[r²SCAN+rVV10] KP8 in P2/c: conventional cell volume = 934.2 Å³, number of atoms in the cell = 36, volume per atom = 25.95 Å³
[r²SCAN] ilmenite zinc metastannate: volume of the conventional unit cell (hexagonal axes) = 342.0 Å³, number of formula units Z = 6
[PBE] ordered In0.5GaAl0.5O3 in R3: volume of the unit cell (hexagonal axes) = 312.8 Å³, number of atoms in the cell = 30, volume per atom = 10.43 Å³
[r²SCAN] Pb4CaS5 in Immm: volume of the unit cell (20 atoms) = 520.7 Å³, volume per atom = 26.04 Å³
[RPBE] matlockite-type barium hydride chloride: unit cell volume = 150.3 Å³, number of atoms in the cell = 6, volume per atom = 25.05 Å³
[PBEsol] CaLa3 in P-6m2: volume of the conventional unit cell = 143.5 Å³, number of atoms in the cell = 4
[r²SCAN] PbIr2B2 in I4/mmm: unit-cell volume = 141.5 Å³, number of formula units Z = 2
[HSE06] Ba2CdWO6 in R-3: volume of the conventional unit cell (hexagonal axes, Z = 3) = 436.8 Å³
[PET-OMat-S+D3(BJ) (machine-learned potential)] ordered In0.75Al0.25P0.75Sb0.25 in Pmm2: cell volume (8 atoms) = 210.0 Å³, volume per atom = 26.25 Å³
[Stillinger-Weber (force field)] Hg2SSe in P3m1: conventional cell volume (4 atoms) = 106.3 Å³
[vdW-DF2] NaLi2N9 in C2/m: cell volume (24 atoms) = 295.2 Å³
[r²SCAN] Ti4AsPN2 in P-6m2: unit cell volume (8 atoms) = 99.84 Å³
[non-SCC DFTB (tight binding)] α-quartz silica in P3121: volume of the unit cell (9 atoms) = 110.7 Å³
[r²SCAN] Hf8C4ON3 in R-3m: volume of the unit cell (hexagonal axes, Z = 3) = 579.8 Å³
[MACE-MPA-0 (machine-learned potential)] MnNb5 in Cmmm: volume of the unit cell = 205.0 Å³, number of atoms in the cell = 12, volume per atom = 17.08 Å³
[PET-OMat-S (machine-learned potential)] HgCd2Mg3Se6 in P3m1: cell volume = 342.7 Å³, number of formula units Z = 1
[r²SCAN+D4] NO2Br in Pmmn: unit cell volume = 160.6 Å³, number of formula units Z = 2, volume per atom = 20.07 Å³
[PBEsol] Al3SbAs2 in P3m1 (remark: doubtful): volume of the unit cell (Z = 1) = 149.6 Å³, volume per atom = 24.93 Å³
[r²SCAN] AlLi2NaAs2 in I-42d: volume of the unit cell (Z = 4) = 474.5 Å³, volume per atom = 19.77 Å³
[PBEsol] CoYGe2 in Cmcm: conventional cell volume (Z = 4) = 274.6 Å³, volume per atom = 17.16 Å³
[r²SCAN+rVV10] GaTa2Cl6 in C2/m: volume of the unit cell (18 atoms) = 416.2 Å³
[r²SCAN] PtBa4SeI2 in P2/m: unit cell volume (Z = 1) = 324.5 Å³
[MACE-MPA-0 (machine-learned potential)] PbSnBa2O6 in P4/mmm: unit cell volume (10 atoms) = 155.9 Å³
[r²SCAN] Pr4Na2O2Cl9 in P21/m: conventional cell volume = 848.3 Å³, number of formula units Z = 2, volume per atom = 24.95 Å³